Compound & Symmetry & Theory & Result \\
\hline
Hf2CoSn2 & C2/m & DFT-r2SCAN & energy above the hull (EAH) 91 meV per atom; E_coh 5.10 eV atom⁻¹; N(E_F) 0.49 per eV per atom; γ_band 5.80 mJ/(mol K²); density 11.06 g cm⁻³; E_form (SOC) -0.302 eV atom⁻¹ \\
MgGa₂Al₃ & C2/m & DFT-r2SCAN & energy above the hull (EAH) 98 meV per atom; E_coh 3.00 eV atom⁻¹; N(E_F) 0.37 per eV per atom; γ_band 5.22 mJ/(mol K²); density 3.90 g cm⁻³ \\
Y₂RhSn₄ & Amm2 & DFT-r2SCAN & energy above the hull (EAH) 64 meV per atom; E_coh 4.47 eV atom⁻¹; N(E_F) 0.47 per eV per atom; γ_band 7.70 mJ/(mol K²); density 7.25 g cm⁻³; E_form (SOC) -0.650 eV atom⁻¹ \\
Ca2Zn3Al & P63/mmc & DFT-r2SCAN & energy above the hull (EAH) 0.0 meV per atom; E_coh 2.36 eV atom⁻¹; N(E_F) 0.32 per eV per atom; γ_band 4.44 mJ/(mol K²); density 4.22 g cm⁻³ \\
La₂FeC₂ & C2/m & DFT-r2SCAN & energy above the hull (EAH) 64 meV per atom; E_coh 5.72 eV atom⁻¹; N(E_F) 0.35 per eV per atom; γ_band 4.15 mJ/(mol K²); density 6.52 g cm⁻³ \\
Sr₂AgZn₃Si₄ & P4̄m2 & DFT-r2SCAN & energy above the hull (EAH) 70 meV per atom; E_coh 3.24 eV atom⁻¹; N(E_F) 0.32 per eV per atom; γ_band 7.7 mJ/(mol K²); density 5.08 g cm⁻³ \\
Zr6AgAu & Pm-3 & DFT-r2SCAN & energy above the hull (EAH) 34 meV per atom; E_coh 5.24 eV atom⁻¹; N(E_F) 1.13 per eV per atom; γ_band 21.36 mJ/(mol K²); density 8.37 g cm⁻³; E_form (SOC) -0.206 eV atom⁻¹ \\
Rb₈Tl₁₁ & R3̄c & DFT-r2SCAN & energy above the hull (EAH) 0.0 meV per atom; E_coh 1.72 eV atom⁻¹; N(E_F) 0.22 per eV per atom; γ_band 9.7 mJ/(mol K²); density 5.89 g cm⁻³; E_form (SOC) -0.234 eV atom⁻¹ \\
CrPd₆Te₂ & I4mm & DFT-r2SCAN & energy above the hull (EAH) 25 meV per atom; E_coh 3.89 eV atom⁻¹; N(E_F) 0.77 per eV per atom; γ_band 16.38 mJ/(mol K²); density 9.51 g cm⁻³; E_form (SOC) -0.260 eV atom⁻¹ \\
CaCu₂In₄ & Pnma & DFT-r2SCAN & energy above the hull (EAH) 31 meV per atom; E_coh 3.04 eV atom⁻¹; N(E_F) 0.31 per eV per atom; γ_band 5.11 mJ/(mol K²); density 7.07 g cm⁻³ \\
Ti₅Co₃ & P6₃/mcm & DFT-r2SCAN & energy above the hull (EAH) 127 meV per atom; E_coh 4.88 eV atom⁻¹; N(E_F) 1.06 per eV per atom; γ_band 19.92 mJ/(mol K²); density 6.15 g cm⁻³ \\
Lu₈Te & P6̄2m & DFT-r2SCAN & energy above the hull (EAH) 0.0 meV per atom; E_coh 4.41 eV atom⁻¹; N(E_F) 0.84 per eV per atom; γ_band 17.82 mJ/(mol K²); density 9.92 g cm⁻³; E_form (SOC) -0.304 eV atom⁻¹ \\